Calculated properties

HSE06 with spin-orbit coupling where it matters, at 300 K run on barium yttrium gallium telluride (Ba2YGaTe5) (space group Cmc21) finished: m*_DOS,h (HSE06) = 0.50 m₀
HSE06 with spin-orbit coupling where it matters, at 300 K run on silver oxide (Ag2O3) (space group Fdd2) finished: m*_DOS,h (HSE06) = 2.05 m₀